Simulation summary

Task: estimate the r2SCAN+rVV10 result for AgPS (I-4).
Answer: net magnetic moment 0.00 μB/formula unit

Q: What does r2SCAN give for TcC (P-6m2)?
A: The net magnetic moment is 0.00 μB/formula unit.

Q: What does PBEsol give for FeRh$_{2}$Sb (I4/mmm)?
A: The net magnetic moment is 3.30 μB/formula unit.

Task: estimate the r2SCAN result for F$_{6}$HgIr (R-3) (remark: other calculations of this phase find no net moment).
Answer: net magnetic moment 1.00 μB/formula unit

Task: estimate the r2SCAN+rVV10 result for tetradymite-type Sb2Te2Se (R-3m).
Answer: net magnetic moment 0.00 μB/formula unit

Task: estimate the r2SCAN result for Co$_{3}$Fe$_{2}$GeMn$_{6}$ (Amm2) (remark: another spin order may be lower).
Answer: net magnetic moment 23.10 μB/formula unit

Task: estimate the r2SCAN+rVV10 result for corundum-type lutetium sulfide.
Answer: net magnetic moment 0.00 μB/formula unit

Task: estimate the r2SCAN+rVV10 result for Ga7Te10 (R32).
Answer: net magnetic moment 0.00 μB/formula unit

Task: estimate the r2SCAN+rVV10 result for rubidium germanium iodide (Pna2$_{1}$).
Answer: net magnetic moment 0.00 μB/formula unit

Task: estimate the r2SCAN result for CoLaSn$_{2}$ (Cmcm).
Answer: net magnetic moment 0.00 μB/formula unit

Task: estimate the HSE06 result for CdMg$_{2}$O$_{6}$Te (R3).
Answer: net magnetic moment 0.00 μB/formula unit

Q: What does r2SCAN give for BiS$_{4}$V (P-6m2) (remark: another spin order may be lower)?
A: The net magnetic moment is 0.98 μB/formula unit.